Mo4Ni2C (space group Fd-3m)
functional: r2SCAN
lattice vibrational free energy at 50 K: 46 meV per atom
lattice vibrational free energy at 100 K: 44 meV per atom
lattice vibrational free energy at 200 K: 31 meV per atom
lattice vibrational free energy at 298 K: 8 meV per atom
lattice vibrational free energy at 600 K: -101 meV per atom
lattice vibrational free energy at 1000 K: -304 meV per atom